{"compound": "monoclinic Mn6N(001) slab", "space_group": "#12", "system": "terminated by half a layer of N over 3 Mn", "method": "r2SCAN meta-GGA", "E_vac − EF [eV]": 4.67}
{"compound": "NaCl-type BiHo", "method": "HSE06 hybrid DFT", "intrinsic Seebeck coefficient at room temperature [μV/K]": -5, "intrinsic Seebeck coefficient at 600 K [μV/K]": -10, "intrinsic Seebeck coefficient at 900 K [μV/K]": -14}
{"compound": "rhombohedral RhCo2NiO6", "space_group": "#146", "method": "r²SCAN+U", "avg. Bader vol. (Ni) [Å³]": 8.4, "avg. Bader vol. (Co) [Å³]": 7.8, "avg. Bader vol. (Rh) [Å³]": 10.4, "avg. Bader vol. (O) [Å³]": 10.3}
{"compound": "orthorhombic U2O2Cl5(100) slab", "space_group": "#65", "system": "terminated by 2 Cl over U2O2Cl", "method": "r2SCAN meta-GGA", "outward shift δz of outer Cl atoms with respect to mid-slab [Å]": 0.56}
{"compound": "tetragonal AuIrHfSc", "space_group": "#99", "method": "r2SCAN meta-GGA", "hyperbolic spectral bandwidth Δ(ħω) [eV]": 0.00, "average interband ε₂ between 800 and 2500 nm": 38}
{"compound": "orthorhombic AlZr2Sc3", "space_group": "#65", "method": "r2SCAN meta-GGA", "magnetic ordering (Curie) temperature [K]": 135, "T_MFA [K]": 173, "Weiss constant θ [K]": 173, "energy width of the spin-wave spectrum [meV]": 205}
{"compound": "Mn5Fe4O12", "space_group": "P-1", "method": "HSE06 hybrid DFT", "highest Fe on-site moment magnitude within atom-centered spheres [μB]": 4.02, "highest Mn on-site moment magnitude within atom-centered spheres [μB]": 4.01, "highest O on-site moment magnitude within atom-centered spheres [μB]": 0.25}
{"compound": "monoclinic WCuO3F2", "space_group": "#11", "method": "r²SCAN+U+rVV10", "volume per atom [A^3/atom]": 12.5}
{"compound": "Au2LiZn4", "space_group": "R-3m", "method": "DFT (PBEsol)", "lowest optical-branch frequency at the BZ center (negative for an imaginary mode) [cm-1]": 42.37, "phonon-induced electrical resistivity parallel to the basal plane at room temperature [μΩ cm]": 7.237, "e-ph resistivity at room temperature (I ∥ c) [μΩ cm]": 17.09, "electron-phonon coupling parameter": 0.459, "electronic mean free path at room temperature [nm]": 12.36}
{"compound": "tetragonal NH4RbBr2", "space_group": "#141", "method": "HSE06 hybrid DFT", "calculated minimum direct band gap [eV]": 5.27, "calculated SOC-corrected band gap [eV]": 5.10, "calculated direct gap Eg,dir with spin-orbit coupling included [eV]": 5.10}
{"compound": "double perovskite SmSr2SbO6", "system": "interstitial H atom (H_i)", "method": "r²SCAN with HSE06 band edges", "remark": "further charges may be stable; 4f levels left out", "transition level ε(−1/+1) measured from the VBM [eV]": 4.17, "transition level ε(−1/+1) measured down from the CBM [eV]": 1.46}
{"compound": "PtCrSnO6", "space_group": "P42nm", "system": "at 600 K", "method": "r2SCAN meta-GGA", "size of cubic forces relative to harmonic forces in per cent for classical thermal motion": 19, "Γ_4ph as a percentage of Γ_total for heat-carrying phonons": 5, "percentage of lattice thermal conductivity from wave-like tunnelling": 4}